[DFT (r2SCAN)] hexagonal Rb2AgCuTe2 in P-6m2, No. 187: electron band mass = 0.12 mₑ
[r2SCAN+rVV10 with dielectric-dependent hybrid r2SCAN band edges] AgAlTe2(110)/InGaSb2(112) [zincblende (110)] heterostructure, coincidence cell 2 (remark: not checked against measurements): valence band lineup (AgAlTe2 measured from InGaSb2) = -1.02 eV, conduction band lineup (AgAlTe2 measured from InGaSb2) = 1.21 eV
[hybrid DFT (HSE06)] monoclinic Al2Ge3O9 in P2/m, No. 10: calculated E_gap = 4.5 eV
[DFT (r2SCAN)] orthorhombic InRh3O6 in Cmmm, No. 65: modulus of hydrostatic compression = 217 GPa
[DFT (PBEsol)] orthorhombic AgPd2Pt5 in Amm2, No. 38: volumetric mass density = 17.81 g/cm3, mean nearest-neighbor separation = 2.714 angstrom, lattice parameter a = 4.617 angstrom, lattice constant b = 5.477 angstrom, lattice constant c = 9.558 angstrom, mean separation ⟨d⟩ between silver and its 12 closest neighbors = 2.782 angstrom
[DFT (r2SCAN)] triclinic ordered GaP0.5As0.5 in P1, No. 1, substitutional Sn impurity at the Ga site (Sn_Ga) (site 3 of 4), biaxially strained by +2% in the (010) plane ({110} in cubic notation), substituted fraction 1/16 (remark: doubtful): substitution energy = 1.8 eV
[DFT (r2SCAN)] BaMnPF in P4/nmm, at 300 K: 50% quantile of the κL-weighted phonon frequency distribution for a 100 nm grain size = 75 1/cm, 90% quantile of the κL-weighted phonon frequency distribution for a 100 nm grain size = 186 1/cm
[DFT (r2SCAN)] triclinic GdRuO4 in P-1, No. 2: 5d orbital population per Gd atom (occupied states) = 1.1, occupied Gd 5d band centre relative to the VBM = -3.46 eV, 4f orbital population per Gd atom (occupied states) = 7.1, occupied Gd 4f band centre relative to the VBM = -2.87 eV, 4d orbital population per Ru atom (occupied states) = 5.6, occupied Ru 4d band centre relative to the VBM = -4.28 eV